InGaPSb (P21/m) by HSE06 -> conventional cell volume 184.9 Å³, number of atoms in the cell 8, volume per atom 23.12 Å³
Zn7S3Te4 (Imm2) by MACE-MPA-0 (machine-learned potential) -> volume of the unit cell (Z = 2) 713.7 Å³, volume per atom 25.49 Å³
Fe₂BP₃O₁₂ (#176) by PBE0 -> unit cell volume 421.2 Å³, number of formula units Z 2, volume per atom 11.70 Å³
MnLu₆As₂ (#189) by r2SCAN -> unit cell volume 208.9 Å³, number of formula units Z 1
ZnIrBa₂O₆ (#225) by MACE-MPA-0 (machine-learned potential) -> conventional cell volume (Z = 4) 556.7 Å³
ZrHf₃C₂N₂ (#25) by optB88-vdW -> volume of the conventional unit cell 98.57 Å³, number of formula units Z 1
Ni₆CuW (#123) by HSEsol -> cell volume 86.58 Å³, number of formula units Z 1, volume per atom 10.82 Å³
Fe₃TiSn₂P₆O₂₄ (#146) by r2SCAN+U -> conventional cell volume (hexagonal axes) 1392 Å³, number of formula units Z 3
YS₂Br₂ (#2) by r2SCAN+rVV10 -> volume of the unit cell 312.2 Å³, number of formula units Z 2, volume per atom 31.22 Å³
NbAg₃S₄ (#215) by PBEsol -> unit cell volume 208.4 Å³, number of atoms in the cell 8
SnTiSr₂O₆ (#87) by r2SCAN -> unit cell volume 251.5 Å³, number of formula units Z 2
CClAs (#107) by rVV10 -> unit cell volume 189.5 Å³, number of formula units Z 2, volume per atom 31.58 Å³
Pt₃Ru₆NbTa₂ (#12) by r2SCAN+rVV10+SOC -> volume of the unit cell 350.7 Å³, number of formula units Z 2, volume per atom 14.61 Å³
Ba2SnTiO6 (Fm-3m) by SevenNet-l3i5 (machine-learned potential) -> unit-cell volume (40 atoms) 555.7 Å³
ordered Ta₀.₅Nb₀.₅W (#225) by rSCAN -> cell volume V (16 atoms) 268.3 Å³, volume per atom 16.77 Å³
Li3Cr5NbF18 (P321) by r2SCAN+U -> unit cell volume (27 atoms) 315.4 Å³